DFT results

Compound & Symmetry & Method & Energy of mixing from RuAl and PtAl in the Pm-3m structure [meV/atom] & Poisson's ratio (Hill average) \\
\hline
RuPt$_{7}$Al$_{8}$ & Pm$\bar{3}$m & PET-OMat-S (machine-learned potential) & -25.18 & 0.412 \\